{"compound": "Sr3Ru4Ge4", "space_group": "I-43m", "method": "r²SCAN", "dip position in the reflection spectrum [nm]": 510, "reflectivity at the dip wavelength [%]": 33}
{"compound": "PdGeS3", "system": "substitutional In impurity at the Pd site in a sheet, 1 in 4", "method": "LDA", "remark": "doubtful", "E_vac − EF [eV]": 5.2}
{"compound": "P4/nmm LaOF(001) on Fm-3m Cu(100)", "method": "r²SCAN+rVV10", "remark": "an idealized interface; this method failed its lab check", "clamped-ion inverse interface capacitance [m²/F]": 0.0, "extra SiO₂-equivalent thickness with electronic screening only [Å]": 0.0}
{"compound": "triclinic LiMgMnIn13GaAs16", "space_group": "P1, #1", "method": "r²SCAN+rVV10", "rigidity modulus [GPa]": 25, "modulus of elasticity in tension [GPa]": 66}
{"compound": "(2 2 1) CsCl-type LuPd surface", "space_group": "Pm-3m, #221", "method": "r²SCAN+rVV10", "surface formation energy [J/m²]": 1.6}
{"compound": "rhombohedral ZnNi4O8", "space_group": "R-3m, #166", "method": "GW (G0W0@HSE06)", "computed direct gap Eg^dir [eV]": 1.64, "computed energy gap including spin-orbit interaction [eV]": 1.63, "QP weight at the VBM": 0.74, "spectral weight of the quasiparticle peak at the CBM": 0.72}
{"compound": "triclinic mercury(II) tellurite", "space_group": "P-1, #2", "system": "conduction electrons", "method": "HSE06 with spin–orbit coupling", "S (300 K, doping 1e+18 cm⁻³) [μV/K]": -560, "S (300 K, doping 1e+19 cm⁻³) [μV/K]": -363, "S (300 K, doping 1e+20 cm⁻³) [μV/K]": -182, "S (300 K, doping 1e+21 cm⁻³) [μV/K]": -54}
{"compound": "Fe2Co2Al", "space_group": "R-3m", "method": "r²SCAN", "ρλ along the worst axis [×10⁻¹⁶ Ω m²]": 11.5, "transport spin polarization Pt [%]": 75}
{"compound": "tetragonal Ca2Ru5Ga9", "space_group": "I4/mmm, #139", "method": "anisotropic Eliashberg theory in r²SCAN", "anisotropic Eliashberg Tc with the r2SCAN functional (incl. SOC correction, if any) [K]": 0.0}
{"compound": "trigonal Ga12OS11", "space_group": "P321, #150", "method": "HSE06+D3", "volume [Å3/atom]": 20}
{"compound": "silicon", "system": "Ni at an interstitial site adjacent to a substitutional C atom", "method": "r²SCAN", "pairing energy (isolated defects minus complex) for C_Si^{0} + Ni_i^{0} -> (C_Si-Ni_i)^{0} [eV]": 0.14}
{"compound": "tetragonal Mn2Ni9Ga", "space_group": "P4/mmm, #123", "method": "r²SCAN", "magnetic moment on the manganese atom [μB]": 3.53, "magnetic moment on the gallium atom [μB]": -0.04}
{"compound": "P-6m2 WN(0001) covered by P42/nmc ZrO2(101)", "method": "r²SCAN+rVV10", "remark": "an idealized interface; this method failed its lab check", "clamped-ion inverse interface capacitance [m²/F]": -1.3, "extra SiO₂-equivalent thickness with electronic screening only [Å]": -0.5}
{"compound": "tetragonal Pd2ZrAl", "space_group": "P4/mmm, #123", "method": "r²SCAN", "imaginary part of the interband dielectric function at 0.5 eV": 41, "imaginary part of the interband dielectric function at 0.75 eV": 24, "imaginary part of the interband dielectric function at 1 eV": 24, "imaginary part of the interband dielectric function at 1.25 eV": 27, "imaginary part of the interband dielectric function at 1.5 eV": 20, "imaginary part of the interband dielectric function at 2 eV": 11}
{"compound": "orthorhombic K2AgTaS4", "space_group": "Fddd, #70", "system": "holes", "method": "HSE06 with spin–orbit coupling", "S (600 K, doping 1e+18 cm⁻³) [μV/K]": 696, "S (600 K, doping 1e+19 cm⁻³) [μV/K]": 498, "S (600 K, doping 1e+20 cm⁻³) [μV/K]": 303, "S (600 K, doping 1e+21 cm⁻³) [μV/K]": 133}
{"compound": "orthorhombic LaTa2N4", "space_group": "Cmcm, #63", "method": "r²SCAN", "ρλ along the worst axis [×10⁻¹⁶ Ω m²]": 131}